compound; symmetry; case; functional; remark; formation energy with Fermi level in mid gap [eV]
La₁₀Se₁₉; P4₂/n; Hᵢ center, under the most favorable growth conditions for the defect; r2SCAN+rVV10 with HSE06 band edges; -; 1.30
WS2; P-6m2; Cl on S's site, site 2h at 1/3 2/3 0.08, in the growth that favours it most; r2SCAN+rVV10 with HSE06 band edges; -; 1.29
tetragonal LaBiOS₂; -; Vac_O center, under the most favorable growth conditions for the defect; r2SCAN+rVV10 with HSE06 band edges; "further charges may be stable; The perfect crystal gains by a distortion that a defect or a carrier set off in another calculation, so it is probably unstable at 0 K, and these numbers are for the undistorted form"; -0.88
Nb2Se9; P-1; Br on Se's site, site 2i at 0.23 0.43 0.09, in the growth that favours it most; r2SCAN+rVV10 with HSE06 band edges; further charges may be stable; 0.54
Bi₃B₅O₁₂; Pnma; Cl_O center, growth environment most conducive to this defect, lattice site 4c (0.34, 0.25, 0.15); r2SCAN+rVV10 with HSE06 band edges; -; 1.46
Cu₂InAlSe₄; I-4; Hᵢ center, under the most favorable growth conditions for the defect; r2SCAN with HSE06 band edges; -; 1.72
ScGa₇N₈; Cm; Mg_Ga center, Wyckoff site 4b, x = 0.25, y = 0.25, z = 0.5, growth conditions minimizing the defect formation energy; r2SCAN with HSE06 band edges; further charges may be stable; 0.91
CuInZrSe₃; Cmcm; N_Se center, 8f site at (0, 0.37, 0.05), most favorable growth conditions for the defect; r2SCAN with HSE06 band edges; -; 1.25
Sr₂ZnP₂; Cmc2₁; Srᵢ center, under the most favorable growth conditions for the defect; r2SCAN+rVV10 with HSE06 band edges; further charges may be stable; 2.19
BaThBr₆; Pmma; Y_Th center, under the most favorable growth conditions for the defect; r2SCAN+rVV10 with HSE06 band edges; further charges may be stable; 0.58
SrLaGa₃O₇; Cmm2; Si_Ga center, Wyckoff position 4d (0.14, 0, 0.48), growth conditions most favorable for the defect; r2SCAN with HSE06 band edges; further charges may be stable; -0.95
TiSn₃O₈; Immm; F_O center, Wyckoff 8m, x = 0.24, y = 0, z = 0.19, optimal growth conditions for forming this defect; r2SCAN with HSE06 band edges; further charges may be stable; -0.77